First-principles data

We ran PBE on CoPdMn [No. 107] (remark: not the ground state) and found that its conventional cell volume (6 atoms) is 81.27 Å³ and its volume per atom is 13.54 Å³.

When CuCrO4 [P4/nmm] is calculated with r2SCAN+U, the conventional cell volume (Z = 2) is 189.5 Å³ and the volume per atom is 15.79 Å³.

When β-sodium disulfide is calculated with LDA, the conventional cell volume (8 atoms) is 162.9 Å³.

When Cr2SiOSe4 [R3m] is calculated with r2SCAN+rVV10, the conventional cell volume (hexagonal axes, 240 atoms) is 5095 Å³.